DFT results

- TiAu3Al (Pm-3m): r²SCAN unit cell volume (15 atoms) 255.5 Å³, volume per atom 17.03 Å³
- Ba2GeTe2F2 (P-4m2): HSE unit cell volume 206.1 Å³, number of atoms in the cell 7, volume per atom 29.45 Å³